DFT results

r2SCAN gives TmAl3C3 (P63/mmc) a high-frequency dielectric constant ε_∞ of 9.73, a refr. index of 3.12, a n_max − n_min of 0.135, a below-gap reflectance of 0.265, an electronic polarizability volume of 15.2 Å³ per formula unit and a highest longitudinal-optic (LO) polar mode frequency of 848 cm-1.

r²SCAN+U predicts that Co₁₂CaO₁₉ (#194) has a net magnetization of 0.0 μ_B/atom.